Calculated properties

Sc2RuMg (P4/mmm), at 1.5 GPa | r2SCAN meta-GGA | theoretical band gap: 0.00 eV
MgIBr (C2/m) | r²SCAN+rVV10 | hole mass (along b): 0.34 m_e | hole mass (at 10° from the normal to the ab plane): 15 m_e | hole mass (at 10° from a): 49 m_e
amorphous Al2SiO5, point defect Cr_Al, mean over sites | HSE06 hybrid DFT (remark: this method missed its lab check; a learned potential made the glass; HSE06 spreads holes too much in silica) | vertical level above valence band (charge -1 to 0): 1.84 eV | vertical level below conduction band (charge -1 to 0): 3.90 eV
Ti4PtS10 (C2/m) | HSE06 hybrid DFT | theoretical smallest direct gap: 1.002 eV
Sc6NiRu2Ir3 (C2/m), +1% uniaxial strain along [010] | GGA-PBEsol (remark: without LO-TO splitting) | top optical phonon: 291 cm-1
Cs5CuO2Te (P4/mmm), neutral O vacancy, 36-atom cell, from the pure elements | MACE-MPA-0+D3(BJ) (machine-learned potential) | defect formation energy: 4.42 eV
SbAs2 (C2/m) | r²SCAN+rVV10 | elastic constant (C46): 4.3 GPa
AlZr2Se2 (I4/mmm) | r²SCAN+rVV10 | density: 6.04 g/cm³ | energy above competing phases: 329 meV/atom | cohesive energy: 5.20 eV/atom | states at Fermi level: 0.64 per eV per atom
Ag(111) on LiTaO3(10−10) (lithium niobate structure) | r²SCAN+rVV10 | spacing: 2.08 Å
Eu3Rh4Pb13 (Pm-3n) | r2SCAN meta-GGA | sizes of spin moments (with spin-orbit coupling, Eu): 6.86 μB | net spin moment (with spin-orbit coupling): 6.88 μB per formula unit
β-cristobalite-type GeO2 (I-42d) | GAM | bulk modulus: 31 GPa; vs experiment: GeO2 (rutile type, P42/mnm): bulk modulus = 265 GPa (K' fixed at 4, high-pressure X-ray diffraction)
CaPtSn (P31m), neutral Pt vacancy (next to 6 Ca and 3 Sn), 27-atom cell, from the pure elements | GAM (remark: doubtful: it includes the strain energy of another functional's geometry) | defect formation energy: 1.54 eV